Computed values

Gd2OSe2 (Pnma, #62) by DFT (r2SCAN) → unit-cell volume (Z = 4) 454.2 Å³
Ga7AsN8 (Cm, #8) by r2SCAN+rVV10 → unit-cell volume (64 atoms) 757.1 Å³
Pt5SnSi (platinum tin silicide) (P4/mmm, #123) by r2SCAN+SOC → unit-cell volume (Z = 1) 111.2 Å³
Rb2Sn3Cl8 (rubidium tin chloride) (C2/m, #12) by r2SCAN+rVV10 → cell volume V (Z = 2) 848.1 Å³
intermetallic Ti2Co4AlIr (P4/mmm, #123) by DFT (r2SCAN) → unit-cell volume (8 atoms) 96.93 Å³, volume per atom 12.12 Å³
Ba2NiTe3O12 (R-3m, #166) by r2SCAN+U → unit-cell volume (hexagonal axes, 54 atoms) 778.1 Å³
Mg2CuSi2 (magnesium copper silicide) (P4/mbm, #127) by DFT (r2SCAN) → cell volume V 164.3 Å³, number of atoms in the cell 10
BaSr2MnPHF4 (R3m) by DFT (r2SCAN) → unit-cell volume (hexagonal axes, 30 atoms) 546.0 Å³
AgIn5S8 (silver indium sulfide) (P-42m, #111) by r2SCAN+rVV10 → unit cell volume (14 atoms) 351.7 Å³
tetragonal SrHfO3 by MACE-MPA-0 (machine-learned potential) → unit-cell volume (Z = 4) 278.9 Å³
Ag4Bi3SbO4S4 (I4mm, #107) by HSE06+D3 → cell volume 549.8 Å³, number of atoms in the cell 32
CaMgTl2BrCl5 (P1, #1) by DFT (r2SCAN) (remark: doubtful: the cells may differ in a second way, such as a distortion that only some of them made, so their differences needn't come from the stated change) → volume of the unit cell 275.2 Å³, number of atoms in the cell 10
intermetallic HfNbIn (I4mm, #107) by r2SCAN+SOC → volume of the conventional unit cell 122.3 Å³, number of formula units Z 2, volume per atom 20.39 Å³
orthorhombic ZnSiN2 (Pna21) by DFT (r2SCAN) → unit cell volume 164.3 Å³, number of atoms in the cell 16
Ba2GeS2Se2 (P21/m, #11) by BEEF-vdW → cell volume 431.0 Å³, number of formula units Z 2, volume per atom 30.79 Å³
Pt2NiSi6 (platinum nickel silicide) (Immm, #71) by optB88-vdW → unit cell volume 281.1 Å³, number of formula units Z 2, volume per atom 15.62 Å³
Sc2CBr (P63/mmc, #194) by DFT (r2SCAN) → unit-cell volume (8 atoms) 138.3 Å³, volume per atom 17.29 Å³
intermetallic TiV6W (Amm2, #38) by DFT (r2SCAN) → volume of the conventional unit cell (Z = 2) 228.8 Å³, volume per atom 14.30 Å³
intermetallic TiFe6Ga6 (Immm, #71) by DFT (r2SCAN) → cell volume (Z = 2) 355.9 Å³
BaAgCoF6 (Cc) by PBE+U → unit cell volume (Z = 4) 629.6 Å³
Mg4ZnTe5 (magnesium zinc telluride) (R-3m, #166) by vdW-DF → unit cell volume (hexagonal axes) 835.2 Å³, number of atoms in the cell 30, volume per atom 27.84 Å³
Ni5RuZn6 (Cmmm) by DFT (r2SCAN) → unit cell volume 285.1 Å³, number of atoms in the cell 24
LaNaTa2O7 (lanthanum sodium tantalum oxide) (I-4m2, #119) by DFT (r2SCAN) → cell volume 323.0 Å³, number of atoms in the cell 22, volume per atom 14.68 Å³
cubic Laves phase HfV2 by hybrid DFT (HSE06) → conventional cell volume 384.4 Å³, number of formula units Z 8
Sn2Si3Ge5 (R3m, #160) by PET-OMAD-S (machine-learned potential) → cell volume (hexagonal axes, 30 atoms) 719.6 Å³, volume per atom 23.99 Å³
Mg3YTe4 (Cmmm) by rMS-RPBEl → cell volume V 448.5 Å³, number of formula units Z 2
LiFe5O8 (lithium iron oxide) (Imma, #74) by r2SCAN+U → conventional cell volume (Z = 4) 585.2 Å³, volume per atom 10.45 Å³
CaF2 (Fm-3m) by PET-OMat-S (machine-learned potential) → unit cell volume (12 atoms) 167.9 Å³
GaAl4P5 (gallium aluminum phosphide) (Imm2, #44) by DFT (PBE) → cell volume (20 atoms) 417.7 Å³
Ni4ZnO5 (nickel zinc oxide) (Immm, #71) by DFT (PBE) → cell volume (20 atoms) 191.5 Å³
B2 LuMg by DFT (PBE) → conventional cell volume (2 atoms) 51.70 Å³
YTi3B8 (yttrium titanium boride) (P6/mmm, #191) by PET-OMAD-S (machine-learned potential) → volume of the unit cell 111.1 Å³, number of formula units Z 1, volume per atom 9.262 Å³